Simulation summary

ScTaO4 [Pnc2], (010) surface, ending in O over O and ScTa, from the bulk band edges by hybrid DFT (HSE06) → E_vac − E_CBM 4.49 eV
willemite-type zinc orthogermanate(10-11) surface, outermost layer O, subsurface Zn, Ge, O, Zn (out of ZnO) and 2 O, from the bulk band edges by DFT (r2SCAN) → E_vac − E_CBM 5.01 eV